DFT-r2SCAN gives Y₅Pd₂Ga₄ (#55) a zz component of the Pd electric-field-gradient tensor in its principal axis system of 15.3 ×10²¹ V/m², a (Vxx − Vyy)/Vzz at the Pd site of 0.49, an abs(CQ) for Pd of 244 MHz and a max. NQR freq. (Pd) of 70.3 MHz.

r2SCAN+rVV10 predicts that PbSe (P63/mmc) has a zz component of the Pb electric-field-gradient tensor in its principal axis system of -5.68 ×10²¹ V/m², a (Vxx − Vyy)/Vzz at the Pb site of 0.00, a zz component of the Se electric-field-gradient tensor in its principal axis system of -0.49 ×10²¹ V/m² and a (Vxx − Vyy)/Vzz at the Se site of 0.00.

DFT-r2SCAN gives AuZn6Ga (P-1) a zz component of the Ga electric-field-gradient tensor in its principal axis system of 12.8 ×10²¹ V/m², a (Vxx − Vyy)/Vzz at the Ga site of 0.13, an abs(CQ) for Ga of 52.8 MHz and a max. NQR freq. (Ga) of 26.5 MHz.

r2SCAN+rVV10 predicts that La₃As₂Te (#164) has a zz component of the As electric-field-gradient tensor in its principal axis system of 1.24 ×10²¹ V/m², a (Vxx − Vyy)/Vzz at the As site of 0.00, an abs(CQ) for As of 9.34 MHz, a max. NQR freq. (As) of 4.67 MHz, a zz component of the Te electric-field-gradient tensor in its principal axis system of 0.35 ×10²¹ V/m² and a (Vxx − Vyy)/Vzz at the Te site of 0.00.

r2SCAN+rVV10 predicts that Rb₃Mg₂USe₆ (#12) has a zz component of the Mg electric-field-gradient tensor in its principal axis system of 0.102 ×10²¹ V/m², a (Vxx − Vyy)/Vzz at the Mg site of 0.46, an abs(CQ) for Mg of 0.491 MHz and a max. NQR freq. (Mg) of 0.142 MHz.

DFT-r2SCAN predicts that Sr₂PtRuO₆ (#12) has a zz component of the Sr electric-field-gradient tensor in its principal axis system of -5.49 ×10²¹ V/m², a (Vxx − Vyy)/Vzz at the Sr site of 0.60, an abs(CQ) for Sr of 40.5 MHz, a max. NQR freq. (Sr) of 6.54 MHz, a zz component of the Ru electric-field-gradient tensor in its principal axis system of 9.35 ×10²¹ V/m² and a (Vxx − Vyy)/Vzz at the Ru site of 0.52.

DFT-r2SCAN gives CaRhPtGa₂ (#129) a zz component of the Ca electric-field-gradient tensor in its principal axis system of 0.17 ×10²¹ V/m², a (Vxx − Vyy)/Vzz at the Ca site of 0.00, an abs(CQ) for Ca of 0.167 MHz, a max. NQR freq. (Ca) of 0.036 MHz, a zz component of the Rh electric-field-gradient tensor in its principal axis system of 8.76 ×10²¹ V/m² and a (Vxx − Vyy)/Vzz at the Rh site of 0.00.

DFT-r2SCAN gives MgZn₃Se₄ (#121) a zz component of the Mg electric-field-gradient tensor in its principal axis system of 0.009 ×10²¹ V/m², a (Vxx − Vyy)/Vzz at the Mg site of 0.00, an abs(CQ) for Mg of 0.042 MHz, a max. NQR freq. (Mg) of 0.012 MHz, a zz component of the Se electric-field-gradient tensor in its principal axis system of -8.76 ×10²¹ V/m² and a (Vxx − Vyy)/Vzz at the Se site of 0.12.

r2SCAN+rVV10 gives C₁₀H₆N₂O₄S₂ (#14) a zz component of the N electric-field-gradient tensor in its principal axis system of -7.85 ×10²¹ V/m², a (Vxx − Vyy)/Vzz at the N site of 0.11, an abs(CQ) for N of 3.88 MHz, a max. NQR freq. (N) of 3.02 MHz, a zz component of the S electric-field-gradient tensor in its principal axis system of -22.3 ×10²¹ V/m² and a (Vxx − Vyy)/Vzz at the S site of 0.80.

r2SCAN+rVV10 predicts that C₁₇H₁₆ClCuN₃O₂ (#4) has a zz component of the Cu electric-field-gradient tensor in its principal axis system of -8.42 ×10²¹ V/m², a (Vxx − Vyy)/Vzz at the Cu site of 0.10, an abs(CQ) for Cu of 44.8 MHz, a max. NQR freq. (Cu) of 22.4 MHz, a zz component of the Cl electric-field-gradient tensor in its principal axis system of 12.3 ×10²¹ V/m² and a (Vxx − Vyy)/Vzz at the Cl site of 0.10.

DFT-r2SCAN gives SrAg₃Ge (#129) a zz component of the Sr electric-field-gradient tensor in its principal axis system of 0.70 ×10²¹ V/m², a (Vxx − Vyy)/Vzz at the Sr site of 0.00, an abs(CQ) for Sr of 5.19 MHz, a max. NQR freq. (Sr) of 0.865 MHz, a zz component of the Ge electric-field-gradient tensor in its principal axis system of 4.58 ×10²¹ V/m² and a (Vxx − Vyy)/Vzz at the Ge site of 0.00.

DFT-r2SCAN gives CuAu₄ZnAl₂ (#166) a zz component of the Cu electric-field-gradient tensor in its principal axis system of -0.07 ×10²¹ V/m², a (Vxx − Vyy)/Vzz at the Cu site of 0.00, an abs(CQ) for Cu of 0.360 MHz, a max. NQR freq. (Cu) of 0.180 MHz, a zz component of the Zn electric-field-gradient tensor in its principal axis system of 0.06 ×10²¹ V/m² and a (Vxx − Vyy)/Vzz at the Zn site of 0.00.

DFT-r2SCAN predicts that Mg₂Ag₈Au (#12) has a zz component of the Mg electric-field-gradient tensor in its principal axis system of 0.22 ×10²¹ V/m², an abs(CQ) for Mg of 1.04 MHz and a max. NQR freq. (Mg) of 0.311 MHz.

r2SCAN+U+rVV10 predicts that Co2InBr8 (C2/m) has a zz component of the Co electric-field-gradient tensor in its principal axis system of -3.59 ×10²¹ V/m², a (Vxx − Vyy)/Vzz at the Co site of 0.95, an abs(CQ) for Co of 36.5 MHz, a max. NQR freq. (Co) of 7.06 MHz, a zz component of the In electric-field-gradient tensor in its principal axis system of 7.79 ×10²¹ V/m² and a (Vxx − Vyy)/Vzz at the In site of 0.30.

r2SCAN+U gives FrBa₂Co₂F₉ (#160) a zz component of the Fr electric-field-gradient tensor in its principal axis system of 10.4 ×10²¹ V/m² and a (Vxx − Vyy)/Vzz at the Fr site of 0.00.

DFT-r2SCAN gives La12Ni6In (Im-3) a zz component of the La electric-field-gradient tensor in its principal axis system of -5.77 ×10²¹ V/m², a (Vxx − Vyy)/Vzz at the La site of 0.67, an abs(CQ) for La of 28.8 MHz, a max. NQR freq. (La) of 5.87 MHz, a zz component of the Ni electric-field-gradient tensor in its principal axis system of 6.91 ×10²¹ V/m² and a (Vxx − Vyy)/Vzz at the Ni site of 0.54.

DFT-r2SCAN gives CaYPd₂ (#123) a zz component of the Ca electric-field-gradient tensor in its principal axis system of 0.24 ×10²¹ V/m², a (Vxx − Vyy)/Vzz at the Ca site of 0.00, an abs(CQ) for Ca of 0.235 MHz, a max. NQR freq. (Ca) of 0.050 MHz, a zz component of the Y electric-field-gradient tensor in its principal axis system of -0.63 ×10²¹ V/m² and a (Vxx − Vyy)/Vzz at the Y site of 0.00.

DFT-r2SCAN gives ZrRhAg₂ (#139) a zz component of the Ag electric-field-gradient tensor in its principal axis system of -2.05 ×10²¹ V/m² and a (Vxx − Vyy)/Vzz at the Ag site of 0.00.

DFT-r2SCAN predicts that Mo2RhIr5 (Amm2) has a zz component of the Rh electric-field-gradient tensor in its principal axis system of -1.24 ×10²¹ V/m².

DFT-r2SCAN gives Fr2NaAu2 (C2/c) a zz component of the Fr electric-field-gradient tensor in its principal axis system of 17.1 ×10²¹ V/m², a (Vxx − Vyy)/Vzz at the Fr site of 0.71, a zz component of the Na electric-field-gradient tensor in its principal axis system of 0.87 ×10²¹ V/m², a (Vxx − Vyy)/Vzz at the Na site of 0.93, an abs(CQ) for Na of 2.18 MHz and a max. NQR freq. (Na) of 1.24 MHz.

DFT-r2SCAN gives Mn₄Se₃S₂ (#12) a zz component of the S electric-field-gradient tensor in its principal axis system of 3.98 ×10²¹ V/m², a (Vxx − Vyy)/Vzz at the S site of 0.82, an abs(CQ) for S of 6.68 MHz and a max. NQR freq. (S) of 3.70 MHz.

r2SCAN+rVV10 predicts that C₁₀H₁₂N₄O₅S₂Zn (#15) has a zz component of the Zn electric-field-gradient tensor in its principal axis system of -5.23 ×10²¹ V/m², a (Vxx − Vyy)/Vzz at the Zn site of 0.35, an abs(CQ) for Zn of 15.4 MHz, a max. NQR freq. (Zn) of 4.52 MHz, a zz component of the S electric-field-gradient tensor in its principal axis system of 17.9 ×10²¹ V/m² and a (Vxx − Vyy)/Vzz at the S site of 0.83.

DFT-r2SCAN predicts that LiSr6Ru2O12 (C2/m) has a zz component of the Li electric-field-gradient tensor in its principal axis system of 0.05 ×10²¹ V/m², a (Vxx − Vyy)/Vzz at the Li site of 0.88, an abs(CQ) for Li of 0.046 MHz, a max. NQR freq. (Li) of 0.026 MHz, a zz component of the Ru electric-field-gradient tensor in its principal axis system of -0.95 ×10²¹ V/m² and a (Vxx − Vyy)/Vzz at the Ru site of 0.09.

DFT-r2SCAN gives Y₂PdSi (#38) a zz component of the Pd electric-field-gradient tensor in its principal axis system of 14.4 ×10²¹ V/m², a (Vxx − Vyy)/Vzz at the Pd site of 0.01, an abs(CQ) for Pd of 230 MHz, a max. NQR freq. (Pd) of 69.0 MHz, a zz component of the Si electric-field-gradient tensor in its principal axis system of 0.79 ×10²¹ V/m² and a (Vxx − Vyy)/Vzz at the Si site of 0.58.

DFT-r2SCAN predicts that Sr₃Zn₃Ga (#12) has a zz component of the Ga electric-field-gradient tensor in its principal axis system of 4.95 ×10²¹ V/m², a (Vxx − Vyy)/Vzz at the Ga site of 0.22, an abs(CQ) for Ga of 20.5 MHz and a max. NQR freq. (Ga) of 10.3 MHz.

DFT-r2SCAN gives Pb₂ZrTiO₆ (#107) a zz component of the Ti electric-field-gradient tensor in its principal axis system of 0.074 ×10²¹ V/m², a (Vxx − Vyy)/Vzz at the Ti site of 0.00, an abs(CQ) for Ti of 0.443 MHz and a max. NQR freq. (Ti) of 0.095 MHz.

DFT-r2SCAN predicts that MnFeGa (#62) has a zz component of the Mn electric-field-gradient tensor in its principal axis system of -1.18 ×10²¹ V/m², a (Vxx − Vyy)/Vzz at the Mn site of 0.77, an abs(CQ) for Mn of 9.39 MHz, a max. NQR freq. (Mn) of 2.58 MHz, a zz component of the Fe electric-field-gradient tensor in its principal axis system of 5.31 ×10²¹ V/m² and a (Vxx − Vyy)/Vzz at the Fe site of 0.22.

r2SCAN+rVV10 gives Rb₂K₂HgBi₂ (#166) a zz component of the Rb electric-field-gradient tensor in its principal axis system of 5.27 ×10²¹ V/m², a (Vxx − Vyy)/Vzz at the Rb site of 0.00, an abs(CQ) for Rb of 17.0 MHz, a max. NQR freq. (Rb) of 8.50 MHz, a zz component of the K electric-field-gradient tensor in its principal axis system of 0.88 ×10²¹ V/m² and a (Vxx − Vyy)/Vzz at the K site of 0.00.

DFT-r2SCAN gives Ac₂Ta₂O₇Cl₂ (#12) a zz component of the Ac electric-field-gradient tensor in its principal axis system of -7.30 ×10²¹ V/m², a (Vxx − Vyy)/Vzz at the Ac site of 0.94, a zz component of the Ta electric-field-gradient tensor in its principal axis system of 20.3 ×10²¹ V/m², a (Vxx − Vyy)/Vzz at the Ta site of 0.69, an abs(CQ) for Ta of 1553 MHz and a max. NQR freq. (Ta) of 316 MHz.

r2SCAN+rVV10 predicts that C₁₆H₂₈Cl₂N₄NiO₈ (#2) has a zz component of the Ni electric-field-gradient tensor in its principal axis system of -15.7 ×10²¹ V/m², a (Vxx − Vyy)/Vzz at the Ni site of 0.08, an abs(CQ) for Ni of 61.6 MHz, a max. NQR freq. (Ni) of 30.8 MHz, a zz component of the Cl electric-field-gradient tensor in its principal axis system of 0.157 ×10²¹ V/m² and a (Vxx − Vyy)/Vzz at the Cl site of 0.57.

DFT-r2SCAN predicts that PbB₄S₇ (#31) has a zz component of the Pb electric-field-gradient tensor in its principal axis system of -9.28 ×10²¹ V/m² and a (Vxx − Vyy)/Vzz at the Pb site of 0.42.

DFT-r2SCAN predicts that LaMg₄Si₂ (#136) has a zz component of the La electric-field-gradient tensor in its principal axis system of 4.23 ×10²¹ V/m², a (Vxx − Vyy)/Vzz at the La site of 0.14, an abs(CQ) for La of 21.1 MHz, a max. NQR freq. (La) of 4.50 MHz, a zz component of the Mg electric-field-gradient tensor in its principal axis system of -0.44 ×10²¹ V/m² and a (Vxx − Vyy)/Vzz at the Mg site of 0.24.